Simulation summary

Within r2SCAN with HSE06's shift, 57.1In2O3·33.3Ga2O3·9.5SnO2 glass (remark: a learned potential made the glass) is found to have a refractive index at a wavelength of 633 nm of 2.074.